DFT results

| Crystal | Space group | Theory | Calculated band gap [eV] |
|---|---|---|---|
| Co3In2Sn | P6/mmm, no. 191 | GGA-PBEsol | 0.00 |